First-principles data

Zn2VO4 (space group Fd-3m) / DFT-HSE06 (remark: another spin order may be lower) / magnetic moment: 1.00 μB/formula unit
TiTa35InSi17C18 (space group P3m1) / DFT-r2SCAN / total magnetization per formula unit: 0.00 μ_B
Co₄PtNi₃ (space group C2/m) / DFT-PBEsol (remark: another spin order may be lower) / magnetic moment: 9.28 μB/formula unit
tetramanganese nitride (space group Pm3̄m) / r2SCAN+rVV10 / total spin moment: 13.91 μB/formula unit
FeCo₂Pd (space group P4mm) / DFT-r2SCAN (remark: another spin order may be lower) / total spin moment per formula unit: 6.97 μB
CdZnSb₄ (space group P2₁2₁2₁) / DFT-r2SCAN / total spin moment: 0.00 μB per formula unit
Li₂NiRh₅B₂ (space group P4/mbm) / DFT-r2SCAN (remark: the magnetic order is undecided) / net moment per formula unit: 0.00 μB
MoCo₃ (space group P6̄m2) / DFT-r2SCAN / total magnetic moment: 0.00 μB per formula unit
La₅Bi₄Se (space group Immm) / r2SCAN+rVV10 / total magnetic moment: 0.00 μB/formula unit
Ag₂CdVTe₄ (space group I4̄2m) / DFT-PBEsol (remark: another spin order may be lower) / magnetic moment: 1.00 μB per formula unit
Zn₂SnSiSb₄ (space group I4̄) / DFT-HSE06 / total magnetic moment: 0.00 μB per formula unit
PdNi₂ (space group P3̄m1) / DFT-r2SCAN / magnetic moment per formula unit: 1.92 μB